triclinic Y3RhPd (P-1) by r2SCAN -> calculated band gap 0.00 eV
orthorhombic CuMg5O6 (Pmma) by r2SCAN+U -> calculated band gap 1.46 eV
rhombohedral La2CuPdO6 (R-3) by HSE06 -> calculated band gap 0.71 eV
triclinic Ag3Au7Al2 (P-1) by r2SCAN -> calculated band gap 0.00 eV
Ga3Al2As5 (R3m) by DD-r2SCANH -> calculated band gap 1.78 eV; vs experimental value: Al0.40Ga0.60As (alloy, F-43m): band gap 1.92 eV (film, 296 K, band-edge photoluminescence peak energy, composition by AES)
GaN (gallium nitride), geometry: r2SCAN by an optimally tuned hybrid with spin-orbit coupling -> calculated band gap 3.48 eV; vs experimental value: band gap 3.42 eV (wurtzite, 300 K)
monoclinic TiRh2Al5 (Cm) by HSE03+SOC -> calculated band gap 0.00 eV
rhombohedral Al6O (R-3m), lattice fixed to that of Ga6O by r2SCAN -> calculated band gap 0.00 eV
CaZnGaAl2 (I4mm) by r2SCAN -> calculated band gap 0.00 eV
monoclinic AmSeS (P21/c) by HSE06 -> calculated band gap 0.00 eV
orthorhombic ScAuGe (Pnma) by r2SCAN -> calculated band gap 0.00 eV
monoclinic HgH2F3 (P21/m) by r2SCAN+rVV10 -> calculated band gap 0.00 eV